Simulation summary

Formula & Symmetry & Method & Remark & Total spin moment [μB/formula unit] \\
\hline
ErRhS$_{3}$ & Pnma & DFT-r2SCAN & 4f moments left out & 0.00 \\
C$_{28}$H$_{24}$CoN$_{18}$ & P$\bar{1}$ & r2SCAN+rVV10 & - & 3.00 \\
L21 Fe$_{2}$TaGa & - & DFT-r2SCAN & - & 0.00 \\
SbTe & P$\bar{3}$m1 & vdW-DF3-opt2 & - & 0.00 \\
LuAl$_{3}$O$_{6}$ & P2$_{1}$/c & r2SCAN+rVV10 & - & 0.00 \\
terbium oxysulfide (Tb$_{2}$O$_{2}$S) & P$\bar{3}$m1 & DFT-HSE06 & other calculations of this phase find no net moment & 12.0 \\
VAu$_{4}$ & I4/m & DFT-r2SCAN & - & 0.00 \\
Fe$_{2}$STe & P2$_{1}$/m & WC & doubtful; another spin order may be lower & 0.92 \\
BaMn2Si2O7 & C2/c & r2SCAN+U & - & 0.00 \\
Co$_{5}$Al$_{2}$GeB$_{2}$ & P4/mbm & DFT-r2SCAN & - & 1.64 \\
NaLaScSbO6 & Pc & DFT-HSE06 & - & 0.00 \\
Bi2Ge3Se6 & R-3m & r2SCAN+D4 & - & 0.00 \\
Dy$_{4}$Ni$_{3}$Ga & Pmm2 & DFT-r2SCAN & 4f moments left out & 0.00 \\
RbEuMo$_{2}$O$_{8}$ & P4/nnc & DFT-r2SCAN & - & 6.0 \\
ScGa$_{2}$O$_{3}$(BO$_{3}$) & P2$_{1}$/m & DFT-PBEsol & - & 0.00 \\
Cs5Ni2Cl9 & C2/m & r2SCAN+U & - & 0.00 \\
beryllium perrhenate (BeRe$_{2}$O$_{8}$) & P$\bar{3}$m1 & DFT-r2SCAN & - & 0.00 \\
Cs$_{2}$BeCrBr$_{6}$ & P2$_{1}$/m & r2SCAN+rVV10 & - & 0.00 \\
MnPtCu$_{2}$ & P4/mmm & DFT-r2SCAN & - & 4.68 \\
AlGeS3 & R-3 & r2SCAN+rVV10 & - & 0.00 \\
chalcopyrite ZnGeP2 & I-42d & DFT-r2SCAN & - & 0.00 \\
GeV$_{3}$O$_{9}$ & Cc & r2SCAN+U & - & 1.00 \\
Rb$_{3}$Ca$_{2}$F$_{7}$ & P4$_{2}$/mnm & DFT-r2SCAN & - & 0.00 \\
Co$_{3}$Ni & P$\bar{6}$m2 & DFT-PBEsol & - & 5.44 \\
Hf12Ta2Sn & R-3 & DFT-r2SCAN & - & 0.00 \\
YErNi6Si4 & P6/mmm & DFT-r2SCAN & not the ground state & 3.73 \\
Sr2FeMoSe6 & Fm-3m & DFT-r2SCAN & another spin order may be lower & 6.03 \\
Ti$_{2}$Si$_{3}$ & Fmmm & DFT-PBEsol & - & 0.00 \\
lead diiodide (PbI$_{2}$) & P4$_{2}$/nmc & r2SCAN+rVV10 & - & 0.00 \\
Ti$_{3}$Ag$_{2}$ & I4/mmm & DFT-r2SCAN & - & 0.44 \\
Sr$_{4}$MgRe$_{2}$O$_{12}$ & R$\bar{3}$ & DFT-r2SCAN & - & 0.00 \\
Ca$_{2}$ScSbO$_{6}$ & R3 & r2SCANh & - & 0.00 \\